formula & space group & case & functional & remark & result \\
\hline
AgMgVO4 & Pnma & holes & HSE06 + spin-orbit coupling & - & peak thermoelectric power factor per relaxation time at 300 K 24 ×10¹⁰ W/(m K² s); peak thermoelectric power factor per relaxation time at 600 K 36 ×10¹⁰ W/(m K² s); peak thermoelectric power factor per relaxation time at 900 K 41 ×10¹⁰ W/(m K² s) \\
monoclinic Sr$_2$SiSe$_2$S$_2$ & No. 11 & electron carriers & HSE06 + spin-orbit coupling & - & peak thermoelectric power factor per relaxation time at 300 K 5.3 ×10¹⁰ W/(m K² s); peak thermoelectric power factor per relaxation time at 600 K 19 ×10¹⁰ W/(m K² s); peak thermoelectric power factor per relaxation time at 900 K 36 ×10¹⁰ W/(m K² s) \\
monoclinic BaC$_2$ & No. 15 & electron carriers & r²SCAN + spin-orbit coupling & - & peak thermoelectric power factor per relaxation time at 300 K 4.0 ×10¹⁰ W/(m K² s); peak thermoelectric power factor per relaxation time at 600 K 11 ×10¹⁰ W/(m K² s); peak thermoelectric power factor per relaxation time at 900 K 22 ×10¹⁰ W/(m K² s) \\
CdIn4As4S & R3m & holes & HSE06 + spin-orbit coupling & - & peak thermoelectric power factor per relaxation time at 300 K 2.6 ×10¹⁰ W/(m K² s); peak thermoelectric power factor per relaxation time at 600 K 8.6 ×10¹⁰ W/(m K² s) \\
Zn2GeSiP4 & I-4 & holes & HSE06 + spin-orbit coupling & - & maximum power factor per unit relaxation time (PF/τ) for Seebeck magnitudes ≥ 100 μV/K at 300 K 17 ×10¹⁰ W/(m K² s) \\
monoclinic Al$_2$Si$_2$O$_7$ & No. 15 & valence-band holes & HSE06 + spin-orbit coupling & - & peak thermoelectric power factor per relaxation time at 300 K 9.7 ×10¹⁰ W/(m K² s); peak thermoelectric power factor per relaxation time at 600 K 16 ×10¹⁰ W/(m K² s); peak thermoelectric power factor per relaxation time at 900 K 18 ×10¹⁰ W/(m K² s) \\
monoclinic Ag$_2$AuAlF$_6$ & No. 12 & electron carriers & HSE06 + spin-orbit coupling & - & peak thermoelectric power factor per relaxation time at 300 K 10 ×10¹⁰ W/(m K² s); peak thermoelectric power factor per relaxation time at 600 K 26 ×10¹⁰ W/(m K² s); peak thermoelectric power factor per relaxation time at 900 K 40 ×10¹⁰ W/(m K² s) \\
orthorhombic Ag$_3$PTe$_4$ & No. 31 & electron carriers & r²SCAN + spin-orbit coupling & The undoped crystal's own electrons and holes change the coefficient by 10 μV/K or more up to 10¹⁸ per cm³ at 300 K, up to 10¹⁹ at 600 K and up to 10²⁰ at 900 K, and the second set's often at heavier doping and lower temperature too. Those values, of which some even have their sign reversed, hang on the gap, and on giving electrons and holes the same relaxation time. r2SCAN usually makes a gap too narrow. HSE06 gives these bands a gap of 0.52 eV & peak thermoelectric power factor per relaxation time at 600 K 20 ×10¹⁰ W/(m K² s); peak thermoelectric power factor per relaxation time at 900 K 26 ×10¹⁰ W/(m K² s) \\
TlInS$_2$-III & - & electron carriers & HSE06 + spin-orbit coupling & - & peak thermoelectric power factor per relaxation time at 300 K 4.7 ×10¹⁰ W/(m K² s); peak thermoelectric power factor per relaxation time at 600 K 12 ×10¹⁰ W/(m K² s); peak thermoelectric power factor per relaxation time at 900 K 27 ×10¹⁰ W/(m K² s) \\
tetragonal KAlTe$_2$ & No. 140 & valence-band holes & r²SCAN + spin-orbit coupling & - & peak thermoelectric power factor per relaxation time at 300 K 12 ×10¹⁰ W/(m K² s); peak thermoelectric power factor per relaxation time at 600 K 28 ×10¹⁰ W/(m K² s); peak thermoelectric power factor per relaxation time at 900 K 39 ×10¹⁰ W/(m K² s) \\
orthorhombic ZnSiAsP & No. 24 & electron carriers & HSE06 + spin-orbit coupling & - & peak thermoelectric power factor per relaxation time at 300 K 7.0 ×10¹⁰ W/(m K² s); peak thermoelectric power factor per relaxation time at 600 K 21 ×10¹⁰ W/(m K² s); peak thermoelectric power factor per relaxation time at 900 K 46 ×10¹⁰ W/(m K² s) \\
tetragonal YTaO$_4$ & No. 88 & electron carriers & HSE06 + spin-orbit coupling & - & peak thermoelectric power factor per relaxation time at 300 K 19 ×10¹⁰ W/(m K² s); peak thermoelectric power factor per relaxation time at 600 K 34 ×10¹⁰ W/(m K² s); peak thermoelectric power factor per relaxation time at 900 K 40 ×10¹⁰ W/(m K² s) \\
tetragonal ordered Hf$_{0.5}$Ti$_{0.5}$O$_2$ & No. 88 & electron carriers & r²SCAN + spin-orbit coupling & - & peak thermoelectric power factor per relaxation time at 300 K 22 ×10¹⁰ W/(m K² s); peak thermoelectric power factor per relaxation time at 600 K 36 ×10¹⁰ W/(m K² s); peak thermoelectric power factor per relaxation time at 900 K 37 ×10¹⁰ W/(m K² s) \\
orthorhombic CaMgGe & No. 62 & electron carriers & r²SCAN + spin-orbit coupling & The undoped crystal's own electrons and holes change the coefficient by 10 μV/K or more up to 10¹⁸ per cm³ at 300 K, up to 10¹⁹ at 600 K and up to 10²⁰ at 900 K, and the second set's often at heavier doping and lower temperature too. Those values hang on the gap, and on giving electrons and holes the same relaxation time. r2SCAN usually makes a gap too narrow. HSE06 gives these bands a gap of 0.27 eV & peak thermoelectric power factor per relaxation time at 600 K 44 ×10¹⁰ W/(m K² s); peak thermoelectric power factor per relaxation time at 900 K 76 ×10¹⁰ W/(m K² s) \\
monoclinic CdCN$_3$H$_6$Br$_3$ & No. 15 & valence-band holes & r²SCAN + spin-orbit coupling & - & peak thermoelectric power factor per relaxation time at 300 K 17 ×10¹⁰ W/(m K² s); peak thermoelectric power factor per relaxation time at 600 K 15 ×10¹⁰ W/(m K² s) \\
rhombohedral InAl(BO$_3$)$_2$ & No. 148 & electron carriers & r²SCAN + spin-orbit coupling & - & peak thermoelectric power factor per relaxation time at 300 K 3.3 ×10¹⁰ W/(m K² s); peak thermoelectric power factor per relaxation time at 600 K 9.1 ×10¹⁰ W/(m K² s); peak thermoelectric power factor per relaxation time at 900 K 16 ×10¹⁰ W/(m K² s) \\
orthorhombic Li$_2$O$_2$ & No. 71 & valence-band holes & HSE06 + spin-orbit coupling & - & peak thermoelectric power factor per relaxation time at 300 K 7.6 ×10¹⁰ W/(m K² s); peak thermoelectric power factor per relaxation time at 600 K 25 ×10¹⁰ W/(m K² s); peak thermoelectric power factor per relaxation time at 900 K 47 ×10¹⁰ W/(m K² s) \\
Sr4V2O9 & P-3c1 & holes & r²SCAN + spin-orbit coupling & The holes are so heavy that they may hop rather than move in bands, which the calculation assumes & peak thermoelectric power factor per relaxation time at 300 K 5.1 ×10¹⁰ W/(m K² s); peak thermoelectric power factor per relaxation time at 600 K 4.3 ×10¹⁰ W/(m K² s); peak thermoelectric power factor per relaxation time at 900 K 4.3 ×10¹⁰ W/(m K² s) \\
orthorhombic NH$_4$Al(CO$_3$)(OH)$_2$ & No. 62 & valence-band holes & r²SCAN + spin-orbit coupling & The holes are so heavy that they may hop rather than move in bands, which the calculation assumes & peak thermoelectric power factor per relaxation time at 300 K 7.8 ×10¹⁰ W/(m K² s); peak thermoelectric power factor per relaxation time at 600 K 11 ×10¹⁰ W/(m K² s); peak thermoelectric power factor per relaxation time at 900 K 9.5 ×10¹⁰ W/(m K² s) \\
monoclinic Ba$_2$GeTe$_2$S$_2$ & No. 11 & electron carriers & r²SCAN + spin-orbit coupling & The undoped crystal's own electrons and holes change the coefficient by 10 μV/K or more up to 10¹⁸ per cm³ at 900 K, and the second set's often at heavier doping and lower temperature too. Those values hang on the gap, and on giving electrons and holes the same relaxation time. r2SCAN usually makes a gap too narrow. HSE06 gives these bands a gap of 1.49 eV & peak thermoelectric power factor per relaxation time at 300 K 6.6 ×10¹⁰ W/(m K² s); peak thermoelectric power factor per relaxation time at 600 K 18 ×10¹⁰ W/(m K² s); peak thermoelectric power factor per relaxation time at 900 K 31 ×10¹⁰ W/(m K² s) \\
orthorhombic Cu$_2$O & No. 63 & electron carriers & r²SCAN + spin-orbit coupling & The undoped crystal's own electrons and holes change the coefficient by 10 μV/K or more up to 10¹⁸ per cm³ at 600 K and up to 10¹⁹ at 900 K, and the second set's often at heavier doping and lower temperature too. Those values hang on the gap, and on giving electrons and holes the same relaxation time. r2SCAN usually makes a gap too narrow. HSE06 gives these bands a gap of 1.89 eV & peak thermoelectric power factor per relaxation time at 300 K 6.6 ×10¹⁰ W/(m K² s); peak thermoelectric power factor per relaxation time at 600 K 16 ×10¹⁰ W/(m K² s); peak thermoelectric power factor per relaxation time at 900 K 28 ×10¹⁰ W/(m K² s) \\
cubic ordered Mg$_{0.25}$Cd$_{0.75}$Se & No. 215 & valence-band holes & HSE06 + spin-orbit coupling & - & peak thermoelectric power factor per relaxation time at 300 K 7.7 ×10¹⁰ W/(m K² s); peak thermoelectric power factor per relaxation time at 600 K 26 ×10¹⁰ W/(m K² s); peak thermoelectric power factor per relaxation time at 900 K 51 ×10¹⁰ W/(m K² s) \\
tetragonal Sc$_2$MoO$_6$ & No. 136 & electron carriers & r²SCAN + spin-orbit coupling & - & peak thermoelectric power factor per relaxation time at 300 K 11 ×10¹⁰ W/(m K² s); peak thermoelectric power factor per relaxation time at 600 K 20 ×10¹⁰ W/(m K² s); peak thermoelectric power factor per relaxation time at 900 K 23 ×10¹⁰ W/(m K² s) \\
tetragonal ordered BeSe$_{0.5}$S$_{0.5}$ & No. 122 & valence-band holes & r²SCAN + spin-orbit coupling & - & peak thermoelectric power factor per relaxation time at 300 K 10 ×10¹⁰ W/(m K² s); peak thermoelectric power factor per relaxation time at 600 K 37 ×10¹⁰ W/(m K² s); peak thermoelectric power factor per relaxation time at 900 K 71 ×10¹⁰ W/(m K² s) \\
arsenopyrite-type RhSb$_2$ & - & valence-band holes & HSE06 + spin-orbit coupling & - & peak thermoelectric power factor per relaxation time at 300 K 13 ×10¹⁰ W/(m K² s); peak thermoelectric power factor per relaxation time at 600 K 43 ×10¹⁰ W/(m K² s); peak thermoelectric power factor per relaxation time at 900 K 74 ×10¹⁰ W/(m K² s) \\
hexagonal La$_3$MgAlS$_7$ & No. 173 & valence-band holes & HSE06 + spin-orbit coupling & - & peak thermoelectric power factor per relaxation time at 300 K 6.4 ×10¹⁰ W/(m K² s); peak thermoelectric power factor per relaxation time at 600 K 17 ×10¹⁰ W/(m K² s); peak thermoelectric power factor per relaxation time at 900 K 23 ×10¹⁰ W/(m K² s) \\
Ta9VO25 & I-4 & holes & r²SCAN + spin-orbit coupling & The holes are so heavy that they may hop rather than move in bands, which the calculation assumes & peak thermoelectric power factor per relaxation time at 300 K 3.9 ×10¹⁰ W/(m K² s); peak thermoelectric power factor per relaxation time at 600 K 8.2 ×10¹⁰ W/(m K² s); peak thermoelectric power factor per relaxation time at 900 K 11 ×10¹⁰ W/(m K² s) \\
tetragonal Sr$_3$Cu$_2$Sc$_2$O$_5$S$_2$ & No. 139 & electron carriers & r²SCAN + spin-orbit coupling & - & peak thermoelectric power factor per relaxation time at 300 K 2.5 ×10¹⁰ W/(m K² s); peak thermoelectric power factor per relaxation time at 600 K 7.6 ×10¹⁰ W/(m K² s); peak thermoelectric power factor per relaxation time at 900 K 18 ×10¹⁰ W/(m K² s) \\
orthorhombic AgInS$_2$ & No. 33 & valence-band holes & HSE06 + spin-orbit coupling & - & peak thermoelectric power factor per relaxation time at 300 K 11 ×10¹⁰ W/(m K² s); peak thermoelectric power factor per relaxation time at 600 K 26 ×10¹⁰ W/(m K² s); peak thermoelectric power factor per relaxation time at 900 K 37 ×10¹⁰ W/(m K² s) \\
monoclinic BaSr$_3$Zr$_4$O$_{12}$ & No. 6 & electron carriers & r²SCAN + spin-orbit coupling & - & maximum power factor per unit relaxation time (PF/τ) for Seebeck magnitudes ≥ 100 μV/K at 300 K 12 ×10¹⁰ W/(m K² s) \\
Cu2InAlS4 & I-42m & electrons & HSE06 + spin-orbit coupling & - & maximum power factor per unit relaxation time (PF/τ) for Seebeck magnitudes ≥ 100 μV/K at 900 K 9.6 ×10¹⁰ W/(m K² s) \\
orthorhombic Cu2HgS2SnTe2 & Fmm2 & negative charge carriers (e⁻) & HSE06 + spin-orbit coupling & - & peak thermoelectric power factor per relaxation time at 300 K 2.5 ×10¹⁰ W/(m K² s); peak thermoelectric power factor per relaxation time at 600 K 8.2 ×10¹⁰ W/(m K² s); peak thermoelectric power factor per relaxation time at 900 K 15 ×10¹⁰ W/(m K² s) \\